{"compound": "Zr4AlN2", "space_group": "Cmcm", "method": "r2SCAN meta-GGA", "total spin moment [μB per formula unit]": 0.00}
{"compound": "anti-K2NiF4-type Ca4Bi2O", "method": "r2SCAN+rVV10", "magnetic moment [μB per formula unit]": 0.00}
{"compound": "CaY2H6", "space_group": "Immm", "method": "DFT (PBE)", "net moment per formula unit [μB]": 0.00}
{"compound": "Zn3CoTaN4", "space_group": "P1", "method": "r2SCAN meta-GGA", "total magnetic moment [μB per formula unit]": 2.00}